Calculated properties

CoHfMnZr in F-43m, #216
functional: r2SCAN meta-GGA
N_5d(EF) of Hf in states/(eV·Hf atom): 0.25
N_4d(EF) of Zr in states/(eV·Zr atom): 0.27
N_3d(EF) of Mn in states/(eV·Mn atom): 0.54
N_3d(EF) of Co in states/(eV·Co atom): 0.16

monolayer MoSe2 on NiAl(110)
functional: r2SCAN+rVV10
Wad (unrelaxed): 0.743 J m-2
equilibrium interlayer distance deq: 2.49 angstrom
work function Φ of the contact: 4.90 eV
vacuum-level shift ΔE_vac upon sheet adsorption: -0.423 eV

HgIn2Te2 in P21/m, #11
functional: r2SCAN meta-GGA
magnetic moment per atom: 0.00 μB per atom

AuPtS2 in P2/m, #10
functional: DFT-LDA
volume per atom: 18.6 A^3/atom